Y2PdAl [Fm-3m] by DFT-r2SCAN => Fermi-level DOS projected onto Y 4d orbitals (per eV per Y atom) 0.65, Fermi-level DOS projected onto Pd 4d orbitals (per eV per Pd atom) 0.45, Fermi-level DOS projected onto Al 3p orbitals (per eV per Al atom) 0.93
Cu4HgF12 [Immm] by DFT-r2SCAN => Fermi-level DOS projected onto Cu 3d orbitals (per eV per Cu atom) 0.26, Fermi-level DOS projected onto Hg 5d orbitals (per eV per Hg atom) 0.003, Fermi-level DOS projected onto F 2p orbitals (per eV per F atom) 0.040
Zr5Ni2Sb [I4/mcm] by DFT-r2SCAN => Fermi-level DOS projected onto Zr 4d orbitals (per eV per Zr atom) 1.04, Fermi-level DOS projected onto Ni 3d orbitals (per eV per Ni atom) 0.40, Fermi-level DOS projected onto Sb 5s orbitals (per eV per Sb atom) 0.022, Fermi-level DOS projected onto Sb 5p orbitals (per eV per Sb atom) 0.12
Zr3AlN [Cmcm] by DFT-r2SCAN => Fermi-level DOS projected onto Zr 4d orbitals (per eV per Zr atom) 0.72, Fermi-level DOS projected onto Al 3p orbitals (per eV per Al atom) 0.20, Fermi-level DOS projected onto N 2p orbitals (per eV per N atom) 0.043
Zr4ZnGeC2 [P-6m2] by DFT-r2SCAN => Fermi-level DOS projected onto Zr 4d orbitals (per eV per Zr atom) 0.75, Fermi-level DOS projected onto Zn 3d orbitals (per eV per Zn atom) 0.016, Fermi-level DOS projected onto Ge 4s orbitals (per eV per Ge atom) 0.007, Fermi-level DOS projected onto Ge 4p orbitals (per eV per Ge atom) 0.13, Fermi-level DOS projected onto C 2p orbitals (per eV per C atom) 0.10
La3Ir2Pd2Sn4 [Immm] by DFT-r2SCAN => Fermi-level DOS projected onto La 5d orbitals (per eV per La atom) 0.82, Fermi-level DOS projected onto La 4f orbitals (per eV per La atom) 0.087, Fermi-level DOS projected onto Ir 5d orbitals (per eV per Ir atom) 0.35, Fermi-level DOS projected onto Pd 4d orbitals (per eV per Pd atom) 0.18, Fermi-level DOS projected onto Sn 5s orbitals (per eV per Sn atom) 0.017, Fermi-level DOS projected onto Sn 5p orbitals (per eV per Sn atom) 0.42
CaLaGaGe [Amm2] by DFT-r2SCAN => Fermi-level DOS projected onto Ge 4p orbitals (per eV per Ge atom) 0.083
Ba8Bi5Te [I-4] by r²SCAN+rVV10 => Fermi-level DOS projected onto Ba 5d orbitals (per eV per Ba atom) 0.26, Fermi-level DOS projected onto Bi 6s orbitals (per eV per Bi atom) 0.005, Fermi-level DOS projected onto Bi 6p orbitals (per eV per Bi atom) 1.35, Fermi-level DOS projected onto Te 5s orbitals (per eV per Te atom) 0.006, Fermi-level DOS projected onto Te 5p orbitals (per eV per Te atom) 0.091